Simulation summary

HSE06 gives Al1 Bi1 O3 (space group Cm) a unit cell volume (Z = 2) of 119.6 Å³.

r2SCAN+D4 gives BaMgAu2Al2 (space group P-3m1) a unit cell volume of 137.6 Å³, a number of atoms in the cell of 6 and a volume per atom of 22.94 Å³.

r2SCAN+D3(BJ)-ATM gives F6 Li1 Pd1 Rb1 (space group P312) a unit cell volume of 143.6 Å³ and a number of formula units Z of 1.

PBEsol gives Sb1 Sc3 (space group Pm3̄n) a unit cell volume of 175.2 Å³ and a number of formula units Z of 2.

r2SCAN+rVV10 predicts that As16 Cd4 Co1 In7 Sn4 (space group I4̄) has a unit cell volume (64 atoms) of 1753 Å³.

BEEF-vdW gives zincblende gallium arsenide a volume of the unit cell (Z = 4) of 193.8 Å³ and a volume per atom of 24.22 Å³.

EAM (force field) predicts that Al4 Ni7 Pt1 (space group Pm) (remark: doubtful: it relaxed to a cell whose proportions differ from the given one's by over 8%) has a cell volume V of 154.2 Å³, a number of formula units Z of 1 and a volume per atom of 12.85 Å³.

SevenNet-l3i5 (machine-learned potential) predicts that Cr1 O4 W1 (space group Cmmm) (remark: doubtful: it relaxed to a cell whose proportions differ from the given one's by over 8%) has a unit cell volume (12 atoms) of 135.3 Å³.

HSE12 gives Al3 As1 In4 Sb6 (space group R3m) a unit cell volume (hexagonal axes) of 1318 Å³, a number of atoms in the cell of 42 and a volume per atom of 31.39 Å³.

r2SCAN gives Ni23 Re1 Si8 (space group P4/mmm) a unit cell volume (32 atoms) of 339.5 Å³ and a volume per atom of 10.61 Å³.

PET-MAD-S 1.6 (machine-learned potential) predicts that Pt1 Rh3 Y4 (space group P4/mmm) has a unit cell volume (Z = 1) of 161.9 Å³.

r2SCAN predicts that Cu2 Rh1 Y3 (space group P3̄m1) has a volume of the conventional unit cell (Z = 1) of 122.9 Å³ and a volume per atom of 20.48 Å³.

r2SCAN+U predicts that Bi4 Fe3 Mn1 O12 (space group P1) has a unit cell volume of 251.0 Å³ and a number of atoms in the cell of 20.

PET-MAD-S 1.6 (machine-learned potential) gives ZnHgSe2 (space group Cmmm) a unit cell volume (16 atoms) of 439.2 Å³ and a volume per atom of 27.45 Å³.

r2SCAN+rVV10 gives H4 Si5 (space group Imma) a volume of the conventional unit cell (Z = 4) of 558.0 Å³ and a volume per atom of 15.50 Å³.

AM05+U gives Sr2MnSnO6 (space group P-3m1) a unit-cell volume (10 atoms) of 142.0 Å³.